DFT-r2SCAN run on 4H-ZnS, point defect Sn_S (site 1 of 2), 1 in every 16 substituted finished: substitution energy E_sub = 4.75 eV